DFT results

MnSe2O5 (Pbcn, orthorhombic), at 300 K by r²SCAN+U → 100 × F_cubic/F_harmonic at classical thermal displacements 16, Γ_4ph as a percentage of Γ_total for heat-carrying phonons 21, percentage of κ_lat carried by phonon coherences 22